First-principles data

## VPt (P4/mmm), +2% uniaxial strain along [001], other dimensions held
PBEsol+D3(BJ)-ATM results
remark: without LO-TO splitting
maximum zone-center phonon frequency (no LO-TO splitting): 226 cm-1

## cubic BaFeO3, -1.2% uniaxial deformation along [001]
PBEsol results
computed band gap E_g: 0.00 eV

## MgAl2O4(110) grown on InGaP2(100) [zincblende (110)], coincidence cell 2
r²SCAN+rVV10 results
ideal work of separation: 1.17 J/m^2
shortest film–substrate distance: 1.94 Å
interfacial dipole shift: -1.25 eV

## Ta2PdS6 (C2/m), H interstitial defect
r²SCAN+rVV10 with HSE06 band edges results
(+/0) donor level above the valence band: 0.29 eV
donor ionization energy (+/0): 0.02 eV

## C9H4Ag2N2O3 (C2/c)
r²SCAN+rVV10 shifted to the HSE06 gap results
static refractive index n(0): 1.96
clamped-ion dielectric permittivity ε(∞): 3.85
589 nm refractive index: 2.09
long-wavelength birefringence: 0.413
589 nm birefringence: 0.457
E_onset (direct absorption, α = 1/μm): 2.51 eV

## Bi2Ge0.75Mn0.25Te4 (R-3m), disordered solid solution
r²SCAN+rVV10 results
heat of mixing: -1.3 meV atom⁻¹
interaction parameter Ω: -0.049 eV per shared site
calculated density: 7.32 g/cm^3

## a-Zn0.56Ga0.29Zr0.15O1.295
r²SCAN+rVV10 results
remark: a learned potential made the glass
mean Z*_Ga: 2.96 e
mean Z*_O: -2.16 e
mean Z*_Zn: 2.14 e
mean Z*_Zr: 4.87 e

## BaCe2ZnS5 (I4/mcm)
r2SCAN results
shear modulus G: 35.9 GPa
elastic modulus (E): 90.3 GPa
lateral contraction ratio ν: 0.26
calculated density: 4.98 g/cm^3
bulk modulus B: 62.2 GPa
A^U: 0.05

## Pt2GaSn (Fdd2)
HSE06 results
atomic volume: 18.4 Å³ per atom

## Mn2AlPb (I4mm), on the lattice of Mn2AlGe
PBEsol results
lowest optical-branch frequency at the BZ center (negative for an imaginary mode): 79.45 cm-1

## NdRhSi3 (I4mm), (100) surface, ending in NdRhSi3 over NdRhSi3
r2SCAN results
mean in-plane tensile surface stress: 2.3 N/m

## rhombohedral BaTiO3(11-20) on top of SiO2(100) [P41212]
r²SCAN+rVV10 with HSE06 band edges results
VBO (film relative to the substrate): 1.39 eV
CBO (film relative to the substrate): -2.50 eV

## Mn4O7F (P21)
r²SCAN+U results
ρλ product along the least favorable axis: 545 ×10⁻¹⁶ Ω m²
current spin polarisation P: 100 %

## K3NaSn2S6 (C2/m), (10-1) surface
r²SCAN+rVV10 results
surface ionization energy: 5.02 eV

## Ca2Ir3In5 (Cmc21)
r2SCAN results
ρλ product along the least favorable axis: 61.3 ×10⁻¹⁶ Ω m²

## MgMnRuGa (F-43m)
r2SCAN results
manganese 3d density of states at the Fermi energy per eV per manganese atom: 0.20
ruthenium 4d density of states at the Fermi energy per eV per ruthenium atom: 0.51
gallium 4s density of states at the Fermi energy per eV per gallium atom: 0.033
gallium 4p density of states at the Fermi energy per eV per gallium atom: 0.23

## Ru3Sn7 (Im-3m)
r2SCAN results
principal EFG component V_zz at the Ru site: -6.20 ×10²¹ V/m²
η of the EFG at Ru: 0.00
size of the Ru NMR quadrupolar coupling C_Q: 69.0 MHz
highest Ru NQR frequency: 20.7 MHz

## a-ZrO2 with a crystalline HfYC2 metal gate, interfacial oxygen 2 nm⁻²
r²SCAN with HSE06 band edges results
remark: a learned potential made the glass; doubtful
Schottky barrier Φ_p: 4.399 eV

## NbWSiC3 (P3m1), +1.6% biaxial strain in the (10-10) plane, other dimensions held
PBEsol results
remark: without LO-TO splitting
maximum zone-center phonon frequency (no LO-TO splitting): 696 cm-1

## Ba2CaTe3 (P-3m1), Eu-for-Ca substitution
r²SCAN+rVV10 with HSE06 band edges results
(+/0) donor level above the valence band: 0.56 eV
donor ionization energy (+/0): 1.62 eV

## Ni5CoPd3Pt (Pmm2)
PBEsol results
E_form: 0.01 eV per atom

## ZrGeO4 (I41/a), Zr monovacancy
r²SCAN with HSE06 band edges results
remark: further charges may be stable
zero-phonon line energy E_ZPL for capture of an electron by the defect with charge 0: 3.49 eV
d_FC (electron capture, initial charge state 0): 3.14 eV

## Ti2MnNiIr2Ga2 (P-4m2)
r2SCAN results
atomic volume: 13.9 Å³ per atom

## C6H16F2N4O2 (P1)
r²SCAN+rVV10 results
shear modulus G: 6.7 GPa
elastic modulus (E): 18.2 GPa
lateral contraction ratio ν: 0.37
calculated density: 1.53 g/cm^3
bulk modulus B: 21.5 GPa
A^U: 6.7